DFT results

At the DFT (r2SCAN) level, W₂Mo₅ (R3̄m) shows a cell volume (hexagonal axes, Z = 3) of 330.1 Å³ and a volume per atom of 15.72 Å³.
At the DFT (r2SCAN) level, Li3Ga2 (R-3m) shows a cell volume (hexagonal axes, 15 atoms) of 223.2 Å³.
According to WC, rhombohedral perovskite CsGeCl₃ has a cell volume (hexagonal axes) of 435.7 Å³, a number of atoms in the cell of 15 and a volume per atom of 29.05 Å³.
According to LDA+SOC, Sr2PtH4 (I4/mmm) has a cell volume (14 atoms) of 188.7 Å³ and a volume per atom of 13.48 Å³.
According to r2SCAN-L, Ag₂CdSnS₂Se₂ (Fmm2) has a cell volume (32 atoms) of 850.8 Å³.
At the rev-vdW-DF2 level, MgCdO₂ (P4/mmm) shows a cell volume of 49.28 Å³ and a number of formula units Z of 1.
At the r2SCAN+rVV10 level, Sn₄Te₃S (R3̄m) shows a cell volume (hexagonal axes, 24 atoms) of 710.4 Å³.
According to r2SCAN+rVV10, K₂Ag₂ThTe₄ (C2/m) has a cell volume of 580.9 Å³ and a number of formula units Z of 2.